formula & space group & theory & result \\
\hline
PrRe4Si2 & Cmmm & r²SCAN & cell volume V (14 atoms) 241.2 Å³ \\
CsNaMg2Sb2 & P4mm & r²SCAN & cell volume V 208.2 Å³; number of formula units Z 1 \\
Ca2Ag & P-62m & r²SCAN & unit-cell volume (Z = 3) 275.3 Å³ \\
Bi3FeAl2O9 & P4/mmm & PET-OMat-S (machine-learned potential) & cell volume 165.1 Å³; number of formula units Z 1 \\
ScCrGe2 & Pbam & r²SCAN & unit cell volume 802.1 Å³; number of formula units Z 12; volume per atom 16.71 Å³ \\
YPt2Sb & P63/mmc & MS0 & conventional cell volume 159.1 Å³; number of formula units Z 2 \\
CuAlSnSe4 & I-4 & r2SCAN+rVV10 & volume of the unit cell (Z = 2) 344.0 Å³ \\
SOCl2 (thionyl dichloride) & P-1 & r2SCAN+D4 & volume of the unit cell (8 atoms) 200.2 Å³ \\
KHF2 (potassium hydrogen difluoride) & R-3m & r²SCAN & unit cell volume (hexagonal axes) 204.2 Å³; number of atoms in the cell 12 \\
CuNbI6 & P1 & r2SCAN+rVV10 & conventional cell volume (Z = 1) 279.9 Å³ \\
Mg3Cd2ZnTe6 & P3m1 & PBEsol & unit cell volume 393.6 Å³; number of atoms in the cell 12 \\
LiMg2Si & Fm-3m & r²SCAN & unit-cell volume 285.0 Å³; number of atoms in the cell 16; volume per atom 17.81 Å³ \\
YSc3O8 & Cm & r²SCAN & cell volume 267.4 Å³; number of formula units Z 2 \\
Y2Ni2I & P63/mmc & r2SCAN+rVV10 & unit cell volume 227.6 Å³; number of formula units Z 2 \\
Ag2BiSbF8 & I4/mmm & rMS-RPBEl & unit cell volume 379.6 Å³; number of formula units Z 2; volume per atom 15.82 Å³ \\
CaH2 (calcium hydride) & P42/mnm & PET-OMat-S (machine-learned potential) & cell volume V (Z = 2) 95.06 Å³; volume per atom 15.84 Å³ \\
ErCoGe3 & Cmmm & PBE & unit cell volume 360.6 Å³; number of formula units Z 4; volume per atom 18.03 Å³ \\
Ca4TiRuO8 & Cmmm & PBEsol & volume of the unit cell (Z = 2) 345.3 Å³; volume per atom 12.33 Å³ \\
BaCaSb & I4/mmm & PET-OMat-S (machine-learned potential) & unit cell volume (Z = 4) 459.4 Å³ \\
MnFe & P-6m2 & PBEsol & cell volume V (Z = 1) 20.08 Å³ \\
BePd2 & I4/mmm & PET-OMat-S (machine-learned potential) & volume of the unit cell (6 atoms) 75.80 Å³ \\
Hf3Pd & Pm-3n & PET-OMat-S (machine-learned potential) & unit-cell volume 160.6 Å³; number of atoms in the cell 8 \\
Cd3Mg2Te5 & R3m & PBEsol & volume of the conventional unit cell (hexagonal axes) 1017 Å³; number of formula units Z 3 \\
In6Te3SeS4 & P1 & r²SCAN & cell volume V (14 atoms) 365.4 Å³; volume per atom 26.10 Å³ \\